Within r²SCAN with spin–orbit coupling, holes in ZrCu2P2 [P-3m1] (remark: The undoped crystal's own electrons and holes change the coefficient by 10 μV/K or more up to 10²¹ per cm³ at 300 K, up to 10²¹ at 600 K and up to 10²¹ at 900 K, and the second set's often at heavier doping and lower temperature too. Those values, of which some even have their sign reversed, hang on the overlap, and on giving electrons and holes the same relaxation time. r2SCAN can close a real gap. HSE06 gives these bands no gap) is found to have a S (600 K, doping 1e+18 cm⁻³) of -3 μV K⁻¹, a S (600 K, doping 1e+19 cm⁻³) of -3 μV K⁻¹, a S (600 K, doping 1e+20 cm⁻³) of -2 μV K⁻¹ and a S (600 K, doping 1e+21 cm⁻³) of 6 μV K⁻¹.
The O 1s core level of tetragonal scheelite BiVO4 [I4_1/a] was studied in HSE06, where its core-electron binding energy (CEBE) measured from the VB top equals 526.95 eV.